Computed values

With HSE06, we obtain for tetragonal MgHgTe2 (No. 115) (-1% biaxial strain in the (001) plane) a calculated bandgap of 1.37 eV.